First-principles data

compound & space group & functional & result \\
\hline
Fe$_{2}$PtNi & No. 10 & GGA-PBE & unit cell volume 51.14 Å³; number of atoms in the cell 4 \\
Sr$_{2}$MgSb$_{2}$ & No. 36 & GGA-PBEsol & unit cell volume (20 atoms) 660.5 Å³ \\
Ba$_{2}$Mo$_{2}$PO$_{5}$ & No. 123 & GGA-PBEsol & unit cell volume 143.5 Å³; number of atoms in the cell 10; volume per atom 14.35 Å³ \\
NbB$_{2}$ & No. 194 & r²SCAN & unit cell volume (12 atoms) 118.5 Å³; volume per atom 9.871 Å³ \\
wurtzite BeS & P63mc & rVV10 & unit cell volume (4 atoms) 58.58 Å³ \\
scheelite LiGdF$_{4}$ & - & HSE06+D3 & unit cell volume (Z = 4) 292.3 Å³; volume per atom 12.18 Å³ \\
wurtzite ZnO & No. 186 & TPSS & unit cell volume 48.74 Å³; number of formula units Z 2; volume per atom 12.18 Å³ \\
WMoIrCu & No. 25 & PET-OMat-S (machine-learned potential) & unit cell volume 58.25 Å³; number of atoms in the cell 4 \\